DFT results

Task: estimate the r2SCAN result for GaAl4Sb3Se3 (Pmm2, orthorhombic).
Answer: cell volume (11 atoms) 311.1 Å³ and volume per atom 28.28 Å³

Task: estimate the r2SCAN+rVV10 result for InZnBiOF6 (P2_1/c, monoclinic).
Answer: unit cell volume (Z = 4) 524.0 Å³ and volume per atom 13.10 Å³

Q: What does r2SCAN give for In6N2P3As (P3m1, trigonal)?
A: The unit-cell volume is 270.9 Å³, the number of atoms in the cell is 12 and the volume per atom is 22.58 Å³.

Q: What does HSE06 give for Cd3Se2Te (P3m1, trigonal)?
A: The unit cell volume (12 atoms) is 372.8 Å³.

Task: estimate the PBEsol result for Sn2HfGeO8 (Pmmm, orthorhombic).
Answer: unit cell volume (12 atoms) 139.8 Å³ and volume per atom 11.65 Å³

Task: estimate the r2SCAN+rVV10 result for HfAu2Ba2S5 (C2/m, monoclinic) (remark: doubtful: this method may have relaxed the cell to another structure than the given one).
Answer: unit-cell volume 465.6 Å³ and number of atoms in the cell 20

Task: estimate the PBE result for Mo5SiP2 (I4/mcm, tetragonal).
Answer: volume of the conventional unit cell 451.5 Å³ and number of atoms in the cell 32

Task: estimate the r2SCAN result for Cu4CoHf (F-43m, cubic) (remark: doubtful).
Answer: conventional cell volume (Z = 4) 313.1 Å³

Task: estimate the PBE result for Ni5S8 (F-43m).
Answer: conventional cell volume (52 atoms) 846.0 Å³

Task: estimate the r2SCAN+rVV10 result for mercury indium sulfide (P2_1/m, monoclinic).
Answer: unit cell volume 345.1 Å³ and number of atoms in the cell 14

Q: What does r2SCAN give for Al3W (C2/m, monoclinic)?
A: The unit cell volume is 478.7 Å³ and the number of atoms in the cell is 32.

Task: estimate the PET-OMat-S (machine-learned potential) result for GeSi5N8 (Pm, monoclinic).
Answer: unit cell volume 153.3 Å³ and number of formula units Z 1

Task: estimate the r2SCAN+rVV10 result for PtB2O4 (C2/c, monoclinic).
Answer: volume of the unit cell (Z = 4) 249.5 Å³ and volume per atom 8.910 Å³

Q: What does PBEsol give for Ga4As3Sb (P-43m)?
A: The conventional cell volume (8 atoms) is 193.0 Å³.

Task: estimate the r2SCAN result for Bi25O38 (P1, triclinic).
Answer: unit cell volume 1099 Å³ and number of atoms in the cell 63

Task: estimate the HSE06 result for V4TiC5 (R-3m).
Answer: volume of the conventional unit cell (hexagonal axes) 267.2 Å³ and number of formula units Z 3

Q: What does r2SCAN give for MgSn2Sb2 (Cmc21)?
A: The volume of the unit cell (20 atoms) is 586.0 Å³.

Task: estimate the PET-OMAD-S (machine-learned potential) result for CaMg5Sb4 (P-3m1).
Answer: volume of the conventional unit cell 266.7 Å³, number of formula units Z 1 and volume per atom 26.67 Å³

Q: What does TM give for alpha-titanium?
A: The volume of the unit cell (2 atoms) is 34.37 Å³ and the volume per atom is 17.19 Å³.

Q: What does r2SCAN+rVV10 give for Sn2CaSrP2 (P4mm, tetragonal)?
A: The unit cell volume is 161.0 Å³ and the number of formula units Z is 1.

Task: estimate the optB88-vdW result for Ga4InAgTe2S2Se4 (P2, monoclinic).
Answer: cell volume V (14 atoms) 374.0 Å³

Q: What does BEEF-vdW give for vanadium dioxide (Fm-3m, cubic)?
A: The cell volume is 108.4 Å³ and the number of atoms in the cell is 12.

Task: estimate the PBEsol result for Mg3Pt6HgGa2 (I4/mmm).
Answer: conventional cell volume 733.0 Å³ and number of formula units Z 4

Task: estimate the r2SCAN result for M'-dysprosium tantalate.
Answer: volume of the unit cell (Z = 2) 146.4 Å³

Task: estimate the PBEsol result for cadmium ferrite (Imma, orthorhombic).
Answer: cell volume 317.1 Å³ and number of atoms in the cell 28

Task: estimate the r2SCAN+rVV10 result for (NH4)2C4O4 (P21/c).
Answer: cell volume (36 atoms) 301.3 Å³

Task: estimate the MACE-MPA-0 (machine-learned potential) result for Zn2Ca3SrN4 (Amm2, orthorhombic).
Answer: unit-cell volume (20 atoms) 342.2 Å³

Q: What does rSCAN give for Ti3Ta (I4/mmm, tetragonal)?
A: The conventional cell volume is 139.7 Å³ and the number of atoms in the cell is 8.

Q: What does r2SCAN give for PbBAsO5 (P3_1, trigonal)?
A: The cell volume (24 atoms) is 307.4 Å³.

Q: What does LDA give for Sn2GeSi (R3m)?
A: The unit cell volume (hexagonal axes, 12 atoms) is 325.6 Å³.

Q: What does r2SCAN give for PtLiH (P4/mmm, tetragonal)?
A: The conventional cell volume (Z = 1) is 29.04 Å³.

Task: estimate the PET-OMat-S (machine-learned potential) result for Ge3SeTe2 (Pmmn, orthorhombic).
Answer: conventional cell volume (Z = 2) 317.0 Å³